r2SCAN+rVV10 predicts that C12H12Br2CdN2O2 (P-1, #2) has an elastic constant C24 of 11.3 GPa, an elastic constant C25 of -7.2 GPa, an elastic constant C26 of -4.7 GPa, an elastic constant C34 of 3.1 GPa, an elastic constant C35 of -9.1 GPa and an elastic constant C36 of 0.5 GPa.